Antisite lithium on the magnesium sublattice (Li_Mg) in Li2Mg2(SO4)3 (#60) (in the growth limit that most favours this defect) was studied in r2SCAN with HSE06 band edges (remark: further charges may be stable), where its formation energy with Fermi level in mid gap equals -0.85 eV.